BiFePtO$_{6}$ (space group P$\bar{3}$1c)
functional: r²SCAN+U
resistivity times mean free path along worst axis: 283 ×10⁻¹⁶ Ω m²

dehydroxylated pyrophyllite (Al$_{2}$Si$_{4}$O$_{11}$)
functional: MACE-MPA-0+D3(BJ) (machine-learned potential)
lowest optical phonon at the zone centre (negative if imaginary): 81.24 cm⁻¹